We ran r²SCAN on Ir5InGa4 (P4/mmm) and found that its mean Bader basin volume (Ir) is 18.3 Å³, its mean Bader basin volume (In) is 14.4 Å³ and its mean Bader basin volume (Ga) is 9.7 Å³.

We ran r²SCAN on Mg₃GaAs₃ (Pnma, no. 62) and found that its mean Bader basin volume (Mg) is 6.6 Å³, its mean Bader basin volume (Ga) is 15.6 Å³ and its mean Bader basin volume (As) is 35.2 Å³.